C6H7NO3 in P21/m
functional: HSE03
electron effective mass m*: 2.61 m_0

C22H30CdCl2N10O6S2 in P-1, #2
functional: r²SCAN+rVV10
computed energy gap: 1.98 eV

KI in Pm-3m
functional: r²SCAN+rVV10
bulk modulus: 17 GPa
experimental value: bulk modulus = 24.2 GPa (8-coordinate, high-pressure phase)

Na2ZnSnS4 in I-42m, #121
functional: optB88-vdW
computed minimum direct band gap: 1.345 eV
experimental value: Na2ZnSnS4 (tetragonal, I-4): band gap = 3.1 eV

t-HfO2 (100) grown on Cu2SiS3 (010)
functional: r²SCAN+rVV10 with HSE06 band edges
VBO (HfO2 relative to Cu2SiS3): -3.19 eV
CBO (HfO2 relative to Cu2SiS3): 0.61 eV

SrCu2Al in P63/mmc, #194
functional: GGA-PBEsol
shear modulus G: 30 GPa
tensile modulus: 77 GPa

Li2LaBiTe4 in P2/m, #10
functional: SCAN
directionally averaged hole effective mass (harmonic mean): 0.273 m_0

MgCd4Hg3S8 in P3m1, #156
functional: HSE
computed energy gap: 1.33 eV

HgBr2 in Cmc21, #36
functional: r²SCAN+rVV10
hole mass parallel to the c-axis: 1.4 m_0
m*h,b: 2.0 m_0
a-axis hole effective mass: 2.7 m_0

TlPu2Br6 in P-31m
functional: r²SCAN+rVV10
E_hull: 48 meV per atom
cohesive energy per atom: 3.76 eV atom⁻¹
mass density: 5.75 g/cm³
spin-orbit-corrected formation energy per atom: -1.616 eV atom⁻¹

Fm-3m Pt(111) on R-3m BaTiF6(11-20)
functional: r²SCAN+rVV10 with HSE06 band edges
remark: this method failed a lab check: a barrier's change between two metals on one substrate
n-type Schottky barrier: 1.41 eV
p-type Schottky barrier: 5.23 eV

beta-Lu2Si2O7, Nb_Si, 1/6 substitution
functional: HLE16
cell spin magnetic moment: 1 μ_B
maximum local spin moment: 0.814 μ_B